Task: estimate the r2SCAN result for HfPd (Cmcm).
Answer: volume 18 Å³/atom

Q: What does PET-OMAD-S (machine-learned potential) give for NaZn$_{3}$ (Pm-3m)?
A: The bulk modulus is 33 GPa.

Task: estimate the r2SCAN result for Os4B5 (P63/mmc).
Answer: formation energy -0.3 eV/atom

Q: What does an optimally tuned hybrid (PBE-based) give for Hg$_{3}$Ge$_{3}$Si$_{5}$O$_{17}$ (P1)?
A: The tuned share of exact exchange at short range is 47.0 % and the spread of the Wannier function that it's tuned on is 2.63 Å².

Q: What does r2SCAN give for Rb$_{4}$MgI$_{6}$ (R-3c)?
A: The volume is 45 Å³/atom.

Q: What does r2SCAN give for PbBiO$_{4}$ (Cmmm)?
A: The volume is 15 Å³/atom.

Task: estimate the r2SCAN result for BeTh$_{3}$O$_{7}$ (C222$_{1}$).
Answer: volume 13 Å³/atom

Q: What does r2SCAN+rVV10 give for Sr$_{2}$H$_{2}$IBr (P4/nmm)?
A: The net magnetic moment is 0.0 μB/atom.

Task: estimate the LDA result for WGeSiO$_{6}$ (P2) (-1% biaxial strain in the (001) plane).
Answer: computed band gap 0.3 eV

Q: What does an optimally tuned hybrid (PBE-based) give for TlBaO$_{2}$Br (Cmcm)?
A: The tuned share of exact exchange at short range is 16.0 % and the spread of the Wannier function that it's tuned on is 1.47 Å².

Q: What does PBEsol give for B$_{2}$NP (P3m1) (+0.75% biaxial strain in the (0001) plane) (remark: doubtful: the gap is so narrow that the bands may be inverted)?
A: The mean electron effective mass is 0.41 m_e.

Q: What does PET-OMAD, quasi-harmonic to first order, on a structure that the potential relaxed and DFT didn't give for CaHgCd (P-62m)?
A: The mean linear thermal expansion at 300 K by a learned potential is 28.0 10⁻⁶/K, the thermal expansion along a at 300 K by a learned potential is -1.1 10⁻⁶/K, the thermal expansion along b at 300 K by a learned potential is -1.1 10⁻⁶/K and the thermal expansion along c at 300 K by a learned potential is 86.4 10⁻⁶/K.